When orthorhombic Ti4Pd3Pt [Pmmm] is calculated with r2SCAN meta-GGA, the energy above the convex hull is 97 meV per atom, the cohesive energy is 5.19 eV per atom, the electronic DOS g(EF) is 1.15 per eV per atom, the Sommerfeld constant without mass enhancement is 21.68 mJ/(mol K²), the ρ is 9.33 g/cm3 and the E_form (SOC) is -0.594 eV per atom. When orthorhombic Ba2ScGeS5 [Cmc21] is calculated with r2SCAN+rVV10, the energy above the convex hull is 85 meV per atom, the cohesive energy is 4.96 eV per atom, the electronic DOS g(EF) is 0.04 per eV per atom, the Sommerfeld constant without mass enhancement is 0.90 mJ/(mol K²) and the ρ is 4.03 g/cm3. When monoclinic Nb2BiS6 [C2/m] (under biaxial strain of -1.5% in the (001) plane) is calculated with PBEsol+DMFT, the electronic heat capacity coefficient is 3.402 mJ/(mol K²). When tetragonal Ba2YFe3O8 [P4/mmm] is calculated with r2SCAN+U, the isochoric molar heat capacity at 50 K is 45 J/(mol K), the isochoric molar heat capacity at 100 K is 129 J/(mol K), the isochoric molar heat capacity at 200 K is 238 J/(mol K), the isochoric molar heat capacity at 298 K is 287 J/(mol K), the isochoric molar heat capacity at 600 K is 330 J/(mol K) and the isochoric molar heat capacity at 1000 K is 343 J/(mol K).